Computed values

## TiV2W [P4/mmm]
DFT-r2SCAN results
total spin moment: 2.5 μB per formula unit

## Zr6BePb2 [P-62m]
DFT-PBE results
net moment per formula unit: 0.00 μB

## half-Heusler CoMnSb [F-43m]
DFT-PBEsol results
magnetic moment: 3.03 μB/formula unit

## OsLa6I10 [P-1]
DFT-PBE results
magnetic moment: 0.00 μB/formula unit

## full-Heusler Ru2VSi
TM results
remark: not the ground state
net magnetic moment per formula unit: 0.98 μB

## Sb2Se2S [Pnma]
HSE06+D3 results
magnetic moment per formula unit: 0.00 μB

## AlBeNiSc [F-43m]
DFT-PBE results
net magnetic moment: 0.00 μB/formula unit

## Au2BrCl [P42cm]
r2SCAN+rVV10 results
magnetic moment: 0.00 μB/formula unit

## CuFe3P4O16 [Pm]
r2SCAN+U results
total spin moment: 0.00 μB/formula unit

## Rh2CdS4 [Fd-3m]
r2SCAN+rVV10 results
net magnetic moment: 0.00 μB/formula unit

## Y5AlSi6O21 [C2]
DFT-PBEsol results
net magnetic moment: 0.00 μB per formula unit

## VRuO5 [P21/c]
r2SCAN+rVV10 results
total spin moment: 0.00 μB/formula unit